{"compound": "CuAl2-type NiZr2", "lab value": "a = 6.49, c = 5.252 Å", "method": "vdW-DF-cx", "unit-cell edge length a [angstrom]": 6.433, "unit-cell edge length c [angstrom]": 5.155}
{"compound": "F5O7V4", "space_group": "P1", "method": "HSE06", "size of the largest magnetic moment inside any vanadium atomic sphere [Bohr magnetons]": 0.70, "size of the largest magnetic moment inside any oxygen atomic sphere [Bohr magnetons]": 0.11}
{"compound": "N3RuSr", "space_group": "P2/m", "method": "r2SCAN", "λ at the reflectance dip [nm]": 630, "reflectance at the dip [%]": 41}
{"compound": "SZn", "space_group": "P3m1", "method": "r2SCAN", "averaged Zn self-IFC [N/m]": 112, "averaged S self-IFC [N/m]": 157}
{"compound": "Ru5Si3", "space_group": "Pbam", "method": "r2SCAN", "CIELAB lightness L*": 79, "a*": 1, "CIELAB b*": -3, "metric chroma C*ab": 3}
{"compound": "CaCuP", "space_group": "P63/mmc", "system": "interstitial H", "method": "r2SCAN with HSE06 band edges", "charge-state transition level (1-/0) referenced to the VBM [eV]": 0.01, "charge-state transition level (1-/0) under the CBM [eV]": 0.40}
{"compound": "orthorhombic Ca2Si", "space_group": "Pnma", "system": "Ni on Ca's site, site 4c at 0.15 0.25 0.58", "method": "r2SCAN with HSE06 band edges", "300 K emission peak width (FWHM) for capture of a CBM electron by the 0 charge state [eV]": 0.22}
{"compound": "Mg3MoN4", "space_group": "P63mc", "method": "r2SCAN", "enthalpy of formation [eV atom⁻¹]": -0.99}